First-principles data

| Formula | Space group | Method | Spectral position of the reflectivity minimum [nm] | R at the reflectance dip [%] |
|---|---|---|---|---|
| Cu4Sr3As4 | P-3m1 | r2SCAN meta-GGA | 740 | 23 |
| Bi2AgNi | P-3m1 | r2SCAN meta-GGA | 550 | 60 |
| La6Si2PBr3 | C2/m | r2SCAN+rVV10 | 710 | 23 |
| CoYGe2 | Cmcm | r2SCAN meta-GGA | 540 | 38 |
| Sn4AgCu3Sr2 | P-4m2 | r2SCAN meta-GGA | 490 | 30 |
| GaRh2Sr2 | Immm | r2SCAN meta-GGA | 390 | 43 |
| SnIn2Ag9 | P4/mmm | r2SCAN meta-GGA | 450 | 62 |
| Y6SbSe5 | C2/m | r2SCAN+rVV10 | 520 | 12 |
| AlRh2Mg4Si | P-6m2 | r2SCAN meta-GGA | 620 | 51 |
| Pt3Co2Ti4 | P-3m1 | r2SCAN meta-GGA | 510 | 50 |
| SnAu4Sr2Ge3 | P-4m2 | r2SCAN meta-GGA | 570 | 44 |
| Sc6Ru5Cu | Immm | r2SCAN meta-GGA | 450 | 39 |
| BaYMn2O5 | P4/nmm | r2SCAN+U | 700 | 9 |
| Pt2RhMg3Y3 | P-62m | r2SCAN meta-GGA | 460 | 46 |
| AgDySb2 | P4/nmm | r2SCAN meta-GGA | 490 | 44 |
| InTaTi2 | P4/mmm | r2SCAN meta-GGA | 410 | 46 |